Calculated properties

[B3PW91] AgNaSe in F4̄3m: unit cell volume = 282.5 Å³, number of formula units Z = 4, volume per atom = 23.54 Å³
[PET-OMAD-S (machine-learned potential)] RuLu in Pm3̄m: cell volume (Z = 1) = 35.51 Å³
[r2SCAN] KCs₂Sb in F4̄3m: unit cell volume = 717.8 Å³, number of atoms in the cell = 16
[r2SCAN+rVV10] AgCsBr₂ in Cmcm: cell volume = 529.6 Å³, number of atoms in the cell = 16, volume per atom = 33.10 Å³
[PBE] ScGaAlN3 in Cmmm: unit cell volume = 241.8 Å³, number of atoms in the cell = 24
[MACE-MPA-0 (machine-learned potential)] rhombohedral perovskite NiLaO₃: volume of the unit cell (hexagonal axes) = 356.3 Å³, number of formula units Z = 6
[rVV10] InGaSeTe in P3m1: unit cell volume = 250.7 Å³, number of formula units Z = 2
[PET-OMat-S (machine-learned potential)] PbAu₄SiP₂Sb₂ in Amm2: unit-cell volume (Z = 2) = 488.9 Å³, volume per atom = 24.45 Å³
[r2SCAN] FeTi₃ in Immm: conventional cell volume (8 atoms) = 120.8 Å³, volume per atom = 15.10 Å³
[r2SCAN+rVV10] Hg₄As₃P₅ in P1: unit-cell volume = 280.6 Å³, number of atoms in the cell = 12
[PET-OMat-S (machine-learned potential)] Fe₂LaP₂ in I4/mmm: volume of the conventional unit cell (Z = 2) = 158.8 Å³
[r2SCAN] SmZr2F11 in Ibam: unit cell volume (Z = 4) = 838.9 Å³
[r2SCAN] AlZnSr₆ in Cmmm: unit cell volume (16 atoms) = 681.3 Å³, volume per atom = 42.58 Å³
[PBEsol] BiIn₂As in I4̄2d: volume of the conventional unit cell (Z = 4) = 522.6 Å³, volume per atom = 32.66 Å³
[r2SCAN] KSi in I41/acd: conventional cell volume (64 atoms) = 1928 Å³
[PBE] GaMnNi₂ in I4/mmm: unit cell volume (8 atoms) = 97.36 Å³
[r2SCAN+rVV10] La₂SrTe₄ in Cmcm: cell volume V = 1066 Å³, number of formula units Z = 4
[PET-OMAD-S (machine-learned potential)] Ga₂Y₃SiGe in Cm: conventional cell volume (14 atoms) = 296.2 Å³
[PBEsol] Al₂AgLiSe₃Te in P1: conventional cell volume = 198.7 Å³, number of formula units Z = 1, volume per atom = 24.84 Å³
[PBEsol+D3(BJ)] AlAsSiS in P3m1: cell volume V = 84.59 Å³, number of formula units Z = 1
[r2SCAN+rVV10] Ta₂AlGd₂RbO₁₀ in P2₁/c: unit-cell volume (32 atoms) = 419.2 Å³
[r2SCAN+rVV10] Na5LiBiAs in P4/nmm: conventional cell volume (16 atoms) = 369.6 Å³
[PET-MAD-S 1.6 (machine-learned potential)] ZnCd3Se4 in Amm2: unit cell volume (16 atoms) = 457.5 Å³
[rev-vdW-DF2] ZrPtGa in P63/mmc: volume of the conventional unit cell = 103.8 Å³, number of formula units Z = 2, volume per atom = 17.31 Å³